DFT results

[PBEsol] Mg2Ni4C (I41/amd): cell volume = 322.1 Å³, number of formula units Z = 4, volume per atom = 11.50 Å³
[HSEsol] ZnLa2 (Cmcm, #63): cell volume = 355.9 Å³, number of formula units Z = 4, volume per atom = 29.66 Å³
[LDA] RbH (P63/mmc, #194): cell volume = 118.0 Å³, number of formula units Z = 2, volume per atom = 29.49 Å³
[SevenNet-l3i5+D3(BJ) (machine-learned potential)] ScNbO4 (I41/amd, #141): cell volume (24 atoms) = 318.0 Å³
[r2SCAN+rVV10] GeSi2N4 (R3m, #160): cell volume (hexagonal axes) = 370.3 Å³, number of formula units Z = 6
[r2SCAN+U] PtTi5O12 (F222, #22): cell volume (Z = 4) = 835.9 Å³
[PBE+D3(BJ)] NbReSe4 (P-6m2): cell volume = 120.5 Å³, number of formula units Z = 1
[r²SCAN] SnSi3 (C2): cell volume = 3845 Å³, number of formula units Z = 40, volume per atom = 24.03 Å³
[r2SCAN+SOC] TaV3CN (Imm2): cell volume = 141.5 Å³, number of atoms in the cell = 12, volume per atom = 11.79 Å³
[r²SCAN] C15 Laves phase TaV2: cell volume = 357.8 Å³, number of atoms in the cell = 24
[MACE-MPA-0 (machine-learned potential)] LaRh3B2 (P6/mmm, #191): cell volume (Z = 1) = 83.60 Å³
[PBEsol] NbNi2Si2 (Fmmm): cell volume = 253.3 Å³, number of formula units Z = 4
[r2SCAN+rVV10] CsCeCuTe4 (P4/nmm, #129): cell volume (Z = 2) = 449.7 Å³, volume per atom = 32.12 Å³
[r2SCAN+rVV10] ordered Ge0.5Sn0.5S0.5Se1.5 (P1, #1): cell volume (6 atoms) = 144.2 Å³
[GFN1-xTB (tight binding)] Si-III: cell volume (16 atoms) = 323.1 Å³, volume per atom = 20.19 Å³
[HSE06] WCuNi6 (P4/mmm, #123): cell volume (8 atoms) = 89.27 Å³, volume per atom = 11.16 Å³